Calculated properties

crystal	space group	case	method	remark	result
K2ZnPu3O12	P-1	-	r2SCAN shifted to the HSE06 gap	-	computed absorption edge offset above Eg 0.00 eV; α_direct at λ = 589 nm 0.00 per μm; ideal solar cell efficiency for a 0.5 μm thick absorber with direct absorption only 13.1 %
Sr2ZrPt3Sb4	#115	-	DFT-LDA	-	V/N 23.6 Å^3/atom
Ba6SbPo2I3	#12	-	r2SCAN+rVV10	-	electric field gradient Vzz at Sb 3.09 ×10²¹ V/m²; Sb quadrupolar asymmetry parameter ηQ 0.07; Sb quadrupolar coupling magnitude 40.5 MHz; highest ν_NQR(Sb) 12.1 MHz; electric field gradient Vzz at Po 7.86 ×10²¹ V/m²; Po quadrupolar asymmetry parameter ηQ 0.02
CsPaUO6	Imma	-	r²SCAN	-	electric field gradient Vzz at U 7.58 ×10²¹ V/m²; U quadrupolar asymmetry parameter ηQ 0.15
Ti4CuBi2	I4/mcm	-	r²SCAN	-	incompressibility 86 GPa
Ba4SiBr4	#12	-	r2SCAN+rVV10	-	hole eff. mass (b direction) 0.67 m0; hole mass mh at 25 degrees from [101] 6.1 m0
La3RuI3	#11	-	r2SCAN + SOC	The undoped crystal's own electrons and holes change the coefficient by 10 μV/K or more up to 10²⁰ per cm³ at 300 K, up to 10²⁰ at 600 K and up to 10²¹ at 900 K, and the second set's often at heavier doping and lower temperature too. Those values hang on the overlap, and on giving electrons and holes the same relaxation time. r2SCAN can close a real gap. HSE06 gives these bands a gap of 0.14 eV	intrinsic Seebeck coefficient along the direction of highest electrical conductivity at 300 K 1 uV/K; intrinsic Seebeck coefficient along the direction of highest electrical conductivity at 600 K 15 uV/K; intrinsic Seebeck coefficient along the direction of highest electrical conductivity at 900 K 23 uV/K; thermopower S at 300 K (undoped, direction of second-highest electrical conductivity) 99 uV/K; thermopower S at 600 K (undoped, direction of second-highest electrical conductivity) 57 uV/K; thermopower S at 900 K (undoped, direction of second-highest electrical conductivity) 67 uV/K
CaAuGaAl	#12	-	r²SCAN	-	calcium 3d density of states at the Fermi energy per eV per calcium atom 0.29; gold 5d density of states at the Fermi energy per eV per gold atom 0.054; gallium 4s density of states at the Fermi energy per eV per gallium atom 0.032; gallium 4p density of states at the Fermi energy per eV per gallium atom 0.30; aluminum 3p density of states at the Fermi energy per eV per aluminum atom 0.25
tetragonal YOF	#129	Y 3d5/2 XPS peak	HSE	-	binding energy below the valence band edge 153.66 eV
PaHI6	C2/m	-	HSE	-	computed minimum direct energy gap 2.29 eV; bandgap calculated with spin–orbit coupling (SOC) 2.04 eV; computed SOC-corrected minimum direct gap 2.08 eV
Zr6C2ON3	#12	-	r²SCAN	-	daylight transmission at 10 nm thickness 58 %; hyperbolic bandwidth 0.00 eV; mean imaginary part of the interband dielectric function from 800 to 2500 nm 45
Na2MoO2Se2	#15	lattice parameters set to Na2MoO2S2 values	GGA-PBEsol	without LO-TO splitting	highest optical phonon frequency at Γ 880 cm^-1